Computed values

SiGe (space group P-6m2), +3.6% biaxial strain in the (0001) plane | GGA-PBEsol | Hill-averaged shear modulus GH: 50.15 GPa | Young's modulus E in the Hill approximation: 117.9 GPa | elastic modulus C11: 128.5 GPa | elastic modulus C12: 24.44 GPa | elastic modulus C13: 19.21 GPa | elastic modulus C33: 165.4 GPa
CsCl (cesium chloride) (space group P63/mmc, hexagonal) | GGA-PBEsol | Hill-averaged shear modulus GH: 2.61 GPa | Young's modulus E in the Hill approximation: 7.26 GPa | ΔE relative to the CsCl-type structure: 30.37 meV/atom | Poisson's ratio (Hill): 0.393 [measured: CsCl (CsCl structure, Pm-3m): Young's modulus 25.17 GPa (polycrystal, 298 K, Voigt-Reuss-Hill average of single-crystal constants, from single-crystal elastic constants); CsCl (cubic, Pm-3m): shear modulus 10 GPa (293 K, polycrystal average from single-crystal data), Poisson's ratio 0.27 (293 K, polycrystal average from single-crystal data)]